First-principles data

Q: What does DFT-PBEsol give for B2 FeCo [Pm-3m]?
A: The cell volume V is 21.93 Å³, the number of formula units Z is 1 and the volume per atom is 10.96 Å³.

Task: estimate the DFT-r2SCAN result for LaScIn6 [P4/mmm].
Answer: volume of the unit cell (8 atoms) 199.0 Å³

Q: What does optB88-vdW give for Ge2Sn4Se5Te [P3m1]?
A: The volume of the conventional unit cell (Z = 1) is 329.5 Å³.

Task: estimate the r²SCAN+rVV10 result for V2MnS4 [Fdd2].
Answer: volume of the unit cell 944.2 Å³ and number of formula units Z 8

Task: estimate the MS2 result for columbium carbide [F-43m].
Answer: cell volume V 111.8 Å³, number of atoms in the cell 8 and volume per atom 13.98 Å³

Task: estimate the PET-MAD-S 1.6 (machine-learned potential) result for silver vanadium trioxide [R-3].
Answer: volume of the conventional unit cell (hexagonal axes, Z = 6) 357.3 Å³

Q: What does DFT-r2SCAN give for Au6MgGe [P4/mmm]?
A: The unit cell volume (8 atoms) is 140.6 Å³.

Task: estimate the vdW-DF3-opt2 result for In2Cs2As2O [C2/m].
Answer: volume of the conventional unit cell 412.7 Å³ and number of atoms in the cell 14

Q: What does DFT-PBE give for ZrMg [P-6m2]?
A: The conventional cell volume (Z = 1) is 44.66 Å³.

Task: estimate the r²SCAN+rVV10 result for WRh7Se36Cl24 [P1].
Answer: cell volume V 1774 Å³ and number of formula units Z 1

Q: What does GFN1-xTB (tight binding) give for 4H-germanium [P63/mmc]?
A: The volume of the unit cell (8 atoms) is 194.9 Å³.

Q: What does DFT-PBEsol give for AlZn [P63/mmc]?
A: The volume of the conventional unit cell (Z = 4) is 121.9 Å³.

Task: estimate the r²SCAN+SOC result for Co9TiTa2 [P-3m1].
Answer: cell volume V (12 atoms) 137.7 Å³ and volume per atom 11.47 Å³

Task: estimate the DFT-r2SCAN result for AcOsN2 [P4/mmm].
Answer: unit cell volume 61.20 Å³ and number of atoms in the cell 4

Q: What does SevenNet-l3i5 (machine-learned potential) give for SrSnF6 [P312]?
A: The unit cell volume is 144.6 Å³ and the number of atoms in the cell is 8.

Task: estimate the DFT-r2SCAN result for molybdenum boron carbide [Amm2].
Answer: volume of the unit cell 80.48 Å³, number of formula units Z 2 and volume per atom 10.06 Å³